Task: estimate the r2SCAN+rVV10 result for Fm-3m NiSi2(110) on I41md NbAs(103).
Answer: work of separation 1.76 J/m², shortest distance across 2.28 Å and contact potential -0.221 eV